GaAl2BAs4 (Cm); DFT-LDA; cell volume V (16 atoms) 317.8 Å³
C7H5NO5 (P-1); r2SCAN+D3(BJ); unit cell volume (36 atoms) 344.9 Å³
W3ReS2Se6 (P3m1); GFN1-xTB (tight binding) (remark: doubtful: it relaxed to a cell whose proportions differ from the given one's by over 8%); unit-cell volume 220.6 Å³; number of formula units Z 1; volume per atom 18.38 Å³
TaMoO (P21/c); r2SCAN meta-GGA; volume of the unit cell (Z = 24) 1034 Å³
Zn2SSe (R-3m); vdW-DF-cx; unit cell volume (hexagonal axes) 207.9 Å³; number of atoms in the cell 12
smithsonite (ZnCO3) (R-3c); DFT (PBEsol); cell volume (hexagonal axes, 30 atoms) 280.5 Å³
BaSrW2O8 (I-4); TM; cell volume V 374.7 Å³; number of formula units Z 2
YSc2AlN4 (P1); PET-OMat-S (machine-learned potential); unit-cell volume (16 atoms) 191.0 Å³
Rh3Ni2B4 (P63/mmc); DFT (PBE); volume of the unit cell 182.3 Å³; number of formula units Z 2
AlHf3N2 (P63/mmc); r2SCAN meta-GGA; unit-cell volume (Z = 2) 170.9 Å³
Hf3ZrN4 (Pm-3m); r2SCAN meta-GGA; unit cell volume 93.01 Å³; number of atoms in the cell 8
NdFeO3 (Pnma); rVV10; volume of the unit cell (20 atoms) 245.2 Å³
ZnGa2As2 (R3m); r2SCAN+rVV10; unit cell volume (hexagonal axes, 60 atoms) 1300 Å³; volume per atom 21.67 Å³
TaNbMo (Imma); r2SCAN+SOC; cell volume V 212.9 Å³; number of formula units Z 4
dipalladium silicide (Pd2Si) (Pnnm); r2SCAN meta-GGA; unit cell volume (Z = 2) 89.93 Å³; volume per atom 14.99 Å³
Sc3NiPd2 (P4/mmm); r2SCAN meta-GGA; unit cell volume 102.7 Å³; number of atoms in the cell 6; volume per atom 17.12 Å³
RuCuAl (I4mm); DFT-LDA; cell volume V 75.32 Å³; number of formula units Z 2; volume per atom 12.55 Å³
Cs2W3O8F4 (C2); r2SCAN meta-GGA; unit cell volume (34 atoms) 611.3 Å³
CoFe (Imma); SevenNet-l3i5 (machine-learned potential); conventional cell volume (Z = 4) 92.13 Å³
CsCl-type ScPt; vdW-DF3-opt2; unit cell volume 35.14 Å³; number of formula units Z 1
LiAgSe (F-43m); r2SCAN meta-GGA; cell volume (Z = 4) 240.2 Å³
BaPd5 (P6/mmm); DFT (PBE); cell volume 118.7 Å³; number of formula units Z 1
SrCo2Si2 (Cmcm); r2SCAN meta-GGA; unit cell volume 366.8 Å³; number of atoms in the cell 20
GeIrS (P21/c); r2SCAN meta-GGA; volume of the unit cell (12 atoms) 200.3 Å³; volume per atom 16.69 Å³